DFT results

tetragonal Ag$_{4}$CuPd$_{5}$ (P4/mmm) by r²SCAN -> average Bader volume per Pd atom 16.3 Å3, average Bader volume per Cu atom 10.9 Å3, average Bader volume per Ag atom 15.6 Å3
rhombohedral Li$_{3}$SiS (R$\bar{3}$m) by r2SCANh -> heat of formation -0.97 eV/atom
1T-VS$_{2}$ (P$\bar{3}$m1) by r2SCAN+D4 (remark: the magnetic order is undecided) -> largest local moment 1.05 Bohr magnetons, net magnetization 0.22 T, absolute value of the spin polarization at E$_{F}$ 69 %, energy advantage of parallel spin alignment over the best alternative arrangement 3 meV per magnetic atom
MgVF4 (Cmmm) by r2SCAN+U -> magnetic moment 0.00 μ_B/atom
orthorhombic In$_{5}$Pd (Pmma) by r²SCAN -> cell volume per atom 23.5 Å3/atom
SrO(100) covered by RbTbS$_{2}$(10$\bar{1}$4) by r2SCAN+rVV10 with HSE06 band edges (remark: 4f levels left out) -> band offset VBM(RbTbS$_{2}$) − VBM(SrO) 0.990 eV, band offset CBM(RbTbS$_{2}$) − CBM(SrO) -0.659 eV
CaSi7N10 (Pc), holes by HSE06 + SOC -> thermoelectric power at 900 K and a carrier density of 1e+18 cm⁻³ 801 μV/K, thermoelectric power at 900 K and a carrier density of 1e+19 cm⁻³ 603 μV/K, thermoelectric power at 900 K and a carrier density of 1e+20 cm⁻³ 404 μV/K, thermoelectric power at 900 K and a carrier density of 1e+21 cm⁻³ 210 μV/K
Cs2GeTe4 (Pnma) by r2SCAN+rVV10 -> electron band mass 0.55 m_e
tetragonal CaB$_{2}$C (P4$_{2}$/mbc) by r²SCAN -> average interband dielectric loss factor ε″ over the 800–2500 nm band 18
In2AlP3 (I-4m2) by r2SCAN + SOC -> Seebeck tensor component S$_{aa}$ at 900 K without doping -410 μV/K
orthorhombic Y$_{2}$SrO$_{4}$ (Pnma), zirconium on the yttrium site (Zr$_{\mathrm{Y}}$), site 4c at 0.08 0.25 0.89 by DD-RSH-CAM (remark: further charges may be stable) -> ZPL for capture of a valence-band hole (initial charge state 0) 6.26 eV, structural relaxation energy after a defect of charge 0 captures a hole 1.24 eV, ⟨ħω⟩ (h⁺ capture, initial q = 0) 65 meV, lower bound to the Huang-Rhys S factor for hole capture at a centre in charge state 0 19.2, classical energy barrier for hole capture by multiphonon emission at charge 0 5.08 eV, vertical emission energy for radiative hole capture by the 0 state 5.02 eV
Pd2CuIn (Pmmn) by r²SCAN -> average Bader volume per Pd atom 17.0 Å3, average Bader volume per Cu atom 12.2 Å3, average Bader volume per In atom 14.8 Å3